First-principles data

Calculations on the (110) surface of Ba2YOsO6 [Fm-3m] (11.8 Å film) with HSE06 hybrid DFT (remark: not the ground state) yield an E_vac − E_VBM of 4.17 eV. With DFT (PBEsol), we obtain for a (100) film of SrTeO4 (about 8 Å thick, with Se for the outermost O) an E_vac − E_VBM of 5.81 eV. Calculations on the (103) face of F2Fe2OSe2Sr2 [I4/mmm] (terminated by Se over F, from the bulk band edges) with r2SCAN meta-GGA yield an E_vac − E_VBM of 3.85 eV. With HSEsol, we obtain for the (101) face of GeTe4Zn2 [I-42m] (16.0 Å film) an E_vac − E_VBM of 5.71 eV. Calculations on the (20-1) face of Cu2GaInSe2Te2 [C2] (terminated by Te over CuGa, from the bulk band edges) with HSE06 hybrid DFT yield an E_vac − E_VBM of 5.30 eV. With LAK, we obtain for the (010) face of ordered GeSe0.5Te0.5 [Cm] (10.1 Å film) an E_vac − E_VBM of 4.89 eV. With HSE06 hybrid DFT, we obtain for the (110) surface of Ge4Se3S [Pmn21] (ending in GeS over GeSe, from the bulk band edges) an E_vac − E_VBM of 4.88 eV. Calculations on the (0001) surface of P2Te2S [R-3m] with r²SCAN+rVV10 yield an E_vac − E_VBM of 4.57 eV. Calculations on the (0001) face of NaNbS2 [P6_3/mmc] (terminated by half a layer of Na over S, from the bulk band edges) with HSE06 hybrid DFT (remark: The ionisation energy lies outside the usual range, so it may be wrong) yield an E_vac − E_VBM of 1.72 eV. With r²SCAN+U, we obtain for the (01-1) surface of Zn3V4(PO4)6 [P-1] (ending in 2 O over P, VO2, PO, 2 O, V, PO2, ZnO and O, from the bulk band edges) an E_vac − E_VBM of 6.80 eV. Calculations on the (102) face of BeCu2Se4Sn [I-4] (terminated by half a layer of Se over 2 Se, from the bulk band edges) with r2SCAN meta-GGA yield an E_vac − E_VBM of 5.36 eV. Calculations on the (110) surface of In2IrO6 [P42/mnm] (ending in O over 2 O, from the bulk band edges) with HSE06 hybrid DFT yield an E_vac − E_VBM of 7.59 eV.